Computed values

Task: estimate the r2SCAN+rVV10 result for PaHgBaBr₆ (No. 163).
Answer: site moments (Pa) 0.97 μB

Q: What does HSE06+SOC give for p-type carriers in ZnAgPS₄ (No. 82)?
A: The highest power factor over relaxation time (300 K) is 13 ×10¹⁰ W/(m K² s), the highest power factor over relaxation time (600 K) is 34 ×10¹⁰ W/(m K² s) and the highest power factor over relaxation time (900 K) is 46 ×10¹⁰ W/(m K² s).

Q: What does DFT (r2SCAN) give for Ga₂Cu₄TiSc (No. 123)?
A: The unscreened plasma energy of free electrons is 4.32 eV, the least unscreened plasma energy over polarisations is 4.26 eV, the lowest plasmon is 14.77 eV, the sunlight absorbed by an opaque piece is 50 %, the daylight through a 10 nm film is 37 % and the width of hyperbolic range is 0.00 eV.

Q: What does DFT (r2SCAN) give for VBiSr₂O₆ (No. 36)?
A: The energy above hull is 0.0 meV/atom, the cohesive energy is 5.44 eV/atom, the density is 5.33 g/cm³ and the formation energy with spin-orbit coupling is -2.640 eV/atom.

Task: estimate the DFT (PBEsol) result for the (001) surface of Sn₂Au₃Ge₂ (No. 12) (thickness t = 6.2 Å).
Answer: surface energy 0.63 J/m²

Q: What does DFT (PBEsol) give for the (001) surface of Ti₂ScKO₆ (No. 15) (thickness t = 8.8 Å)?
A: The surface energy is 0.77 J/m².

Q: What does MN15-L give for Cu3Au-type Pt₃V (-2% [111] uniaxial strain)?
A: The density of states within about 0.2 eV of the Fermi level is 0.999 states/eV per atom, the spin polarisation near the Fermi level is 67.83 % and the largest spin moment on one atom is 2.032 μB.
Measurements on unstrained Pt3V (phase not stated) find an ordered moment of 1 μB (for V, 1.7 K, atomically ordered).

Task: estimate the PET-MAD-S 1.6 (machine-learned potential) result for K2GeCl6 (I4/m) (+3% shear strain between [100] and [001]).
Answer: energy relative to the unstrained cell 0.788 meV/atom and shear stress 0.352 GPa

Task: estimate the r2SCAN+SOC result for CaSr₂PN (No. 123) (remark: The undoped crystal's own electrons and holes change the coefficient by 10 μV/K or more up to 10¹⁹ per cm³ at 900 K, and the second set's often at heavier doping and lower temperature too. Those values hang on the gap, and on giving electrons and holes the same relaxation time. r2SCAN usually makes a gap too narrow. HSE06 gives these bands a gap of 1.06 eV).
Answer: undoped Seebeck coefficient (a, 600 K) -132 μV/K, undoped Seebeck coefficient (a, 900 K) -79 μV/K, undoped Seebeck coefficient (c, 600 K) -108 μV/K and undoped Seebeck coefficient (c, 900 K) -91 μV/K

Q: What does DFT (r2SCAN) give for Mo₂W₄VNb (No. 115)?
A: The quadrupole coupling size (V) is 0.447 MHz, the highest NQR line (V) is 0.096 MHz, the field gradient Vzz (Mo) is -0.74 ×10²¹ V/m², the field gradient's asymmetry (Mo) is 0.52, the quadrupole coupling size (Mo) is 0.394 MHz and the highest NQR line (Mo) is 0.113 MHz.

Q: What does DFT (PBEsol) give for T-TaGdO₄?
A: The hole mass (harmonic mean over directions) is 1.973 m_e and the largest spin moment on one atom is 6.883 μB.

Q: What does DFT (r2SCAN) give for TiGeO₄ (No. 14)?
A: The static dielectric constant is 131.0.